DFT results

| Compound | Symmetry | Theory | Density of states N(E) averaged over approximately E_F ± 0.4 eV [states/eV per atom] | Degree of spin polarisation around E_F [%] | Largest single-site spin moment (m_max) [μ_B] |
|---|---|---|---|---|---|
| MnCo2Bi3S6 | C2/m | r2SCAN | 0.402 | 22.76 | 3.239 |